Within r2SCAN+rVV10, Rb2Sr2NpS6 (C2/m) is found to have a b-axis hole mass m_h,b of 1.7 m0, a hole effective mass perpendicular to the bc plane of 2.4 m0 and a c-axis hole effective mass of 5.8 m0. Fe₃CoPt₂Ni₂ intermetallic (#47) was studied in MACE-MPA-0 (machine-learned potential), where its lowest zone-center optical phonon frequency (negative if imaginary) equals 98.48 cm⁻¹. rhombohedral BaBiO3 (R-3) (+2.25% biaxial strain in the (11-20) plane) was studied in GGA-PBEsol (remark: doubtful: the gap is so narrow that the bands may be crossed or inverted), where its calculated bandgap equals 0.10 eV. yttrium ruthenium germanide (YRuGe) (#62) was studied in r²SCAN, where its elastic modulus c44 equals 60.2 GPa, its elastic modulus c55 equals 44.4 GPa and its elastic modulus c66 equals 68.8 GPa. Mg₃Al₁₃ intermetallic (#38) was studied in r²SCAN, where its imaginary part of the interband dielectric function at 0.5 eV equals 143, its imaginary part of the interband dielectric function at 0.75 eV equals 83, its imaginary part of the interband dielectric function at 1 eV equals 49, its imaginary part of the interband dielectric function at 1.25 eV equals 31, its imaginary part of the interband dielectric function at 1.5 eV equals 29 and its imaginary part of the interband dielectric function at 2 eV equals 31. sodium cadmium palladium chloride (Na₂CdPdCl₆) (#1) was studied in HSE, where its calculated E_g^dir equals 2.81 eV and its calculated E_g (with SOC) equals 2.65 eV. Al1 At4 Cu1 (#82) was studied in r2SCAN+SOC, where its valence-band spin-splitting energy equals 2 meV, its valence-band spin-splitting constant equals 0.12 eV Å, its spin splitting Δ_CB equals 5 meV and its conduction-band spin-splitting constant α equals 0.34 eV Å. The 119Sn Mössbauer spectrum of rhodium tin phosphide (Rh₄Sn₃P) (#6) was studied in r²SCAN, where its average isomer shift relative to CaSnO₃ or SnO₂ equals 1.75 mm/s. C1 N2 Zr6 (#136) was studied in r²SCAN, where its middle principal plasma frequency normalised by the highest equals 0.80, its planar-surface α_s equals 50 %, its daylight transmittance at a film thickness of 10 nm equals 35 %, its quasi-static Q_LSPR (−ε_1/ε_2) at 633 nm equals 0.00, its optical reflectivity at a wavelength of 633 nm equals 45 % and its polarised reflectance contrast ΔR at 633 nm equals 11 points. Within HSE06+SOC, CaZnPb intermetallic (#186) is found to have an intrinsic charge-carrier density (n_i, 300 K) of 3.4e+20 per cm³, an intrinsic charge-carrier density (n_i, 600 K) of 3.6e+20 per cm³ and an intrinsic charge-carrier density (n_i, 900 K) of 3.9e+20 per cm³. Within HSE, Te substituting for Ga (TeGa) in a-O-In-Ga-Zn (14.3 at.% In, 14.3 at.% Ga and 14.3 at.% Zn, balance O) (remark: this method missed its lab check; a learned potential made the glass) is found to have a standard deviation over sites of the vertical charge transition level above the VBM, charge +2 to +1 of 0.20 eV. Mg4 S1 Se3 (#160) was studied in HSE06 with spin-orbit coupling where it matters, at 300 K, where its density of states effective mass for electrons m_de with the HSE06 hybrid functional equals 1.55 m0. Within r2SCAN+rVV10 shifted to the HSE06 gap, thallium lead telluride (Tl₂Pb₂Te₃) (#12) is found to have a refractive index at 589 nm at 24° to the c axis of 4.77, a n (λ = 589 nm, E at 23° to a) of 6.25 and an index of refraction along b at a wavelength of 589 nm of 6.44. Mg2Ru7O18 (P-1) was studied in r²SCAN, where its elastic modulus c11 equals 203 GPa, its elastic modulus c12 equals 66.1 GPa, its elastic modulus c13 equals 83.8 GPa, its elastic modulus c22 equals 227 GPa, its elastic modulus c23 equals 100 GPa and its elastic modulus c33 equals 230 GPa. H1 Li1 Se1 (#9) was studied in HSE, where its calculated bandgap equals 3.88 eV. epsilon-TiO (-1.6% biaxial strain in the (10-10) plane) was studied in AM05+U, where its density of states N(E) averaged over approximately E_F ± 0.2 eV equals 0.112 states/eV per atom, its total energy per atom referenced to zero strain equals 8.028 meV atom⁻¹ and its average in-plane stress (σ_xx + σ_yy)/2 (tensile > 0) equals -7.297 GPa. CdHg3MgSe5 (Imm2) (at 1.5 GPa) was studied in HSE, where its optical reflectivity at a wavelength of 589 nm equals 23.49 %, its index of refraction at 589 nm equals 2.802, its index of refraction at 193 nm equals 2.298 and its extinction coefficient at 193 nm equals 1.508. Within r2SCAN+rVV10 and r2SCAN, yttrium indium sulfide (YInS₃) (#40) is found to have a Froehlich coupling parameter of the electron polaron of 1.52, an E_b (electron polaron) of 57 meV, a hole Fröhlich parameter α_h of 1.98, a polaron binding energy E_p (holes) of 77 meV, a hole polaron effective mass of 1.7 m0 and an average longitudinal optical (LO) phonon energy of 37 meV. Negative charge carriers (e⁻) in platinum tin sulfide (PtSnS₄) (#10) was studied in HSE06+SOC, where its thermopower at room temperature for a doping level of 1e+18 cm⁻³ equals -558 μV/K, its thermopower at room temperature for a doping level of 1e+19 cm⁻³ equals -362 μV/K, its thermopower at room temperature for a doping level of 1e+20 cm⁻³ equals -183 μV/K and its thermopower at room temperature for a doping level of 1e+21 cm⁻³ equals -78 μV/K. bismuth oxide (Bi₂O₃) (#114) was studied in r²SCAN, where its number of 6s electrons per bismuth atom in filled states equals 1.7, its Bi 6s-band center vs. VBM (occupied states) equals -8.07 eV, its number of 6p electrons per bismuth atom in filled states equals 1.4, its Bi 6p-band center vs. VBM (occupied states) equals -3.25 eV, its number of 2p electrons per oxygen atom in filled states equals 5.0 and its O 2p-band center vs. VBM (occupied states) equals -2.25 eV. the cubic SrHg (100)/rhombohedral Ba₂NF (101̄4) interface was studied in r2SCAN+rVV10 (remark: this method failed a lab check: work of separation), where its interfacial work of separation equals 1.04 J m-2. V4SiTe4S4 (F-43m) was studied in r²SCAN, where its volume per atom equals 23.6 A^3/atom. Within r²SCAN, FeCr2Te4 (C2/m) is found to have a modulus of rigidity (G) of 28.5 GPa, a tensile modulus of 71.3 GPa, a Poisson's ratio ν of 0.25, a mass density of 6.50 g/cc, a B of 46.6 GPa and a universal anisotropy of 0.72. Co3Ir (R-3m) was studied in r²SCAN, where its mass density equals 12.87 g/cc, its cohesive energy of the solid equals 5.27 eV/atom and its Fermi-level density of states equals 0.85 per eV per atom. LaNbIr₂Al intermetallic (#119) was studied in r²SCAN, where its elastic modulus c11 equals 175 GPa, its elastic modulus c12 equals 136 GPa, its elastic modulus c13 equals 145 GPa, its elastic modulus c33 equals 201 GPa, its elastic modulus c44 equals 15.7 GPa and its elastic modulus c66 equals 31.8 GPa. Within r²SCAN, Fe2Co (I4/mmm) (at 8 GPa) is found to have a lowest zone-center optical phonon frequency (negative if imaginary) of 261.6 cm⁻¹. Sn₂(OH)₂Cl₆·5H₂O (#15) was studied in r2SCAN+rVV10, where its effective mass of electrons at an angle of 7° to the crystallographic a axis equals 0.67 m0, its conduction-band effective mass along b equals 0.82 m0 and its electron effective mass in a direction tilted 7 degrees from the perpendicular to the ab plane equals 0.98 m0. BeZnSi2Sb4 (I-4) was studied in r²SCAN, where its electron effective mass equals 0.35 m0. Be1 Cd2 Se1 Te2 (#156) was studied in DFT-LDA, where its volume per atom equals 27.5 A^3/atom. Within r2SCAN+rVV10, radium silver americium sulfide (RaAgAmS₃) (#12) is found to have a calculated bandgap of 0.00 eV. Within HSE12, Hf2Mo (Cmcm) (-1% uniaxial strain along [010]) is found to have a volume per atom of 20.0 A^3/atom. Within r²SCAN, Gd3BiRu4O14 (R-3m) is found to have an energy separation to the next valence band of the same spin of 0.01 eV.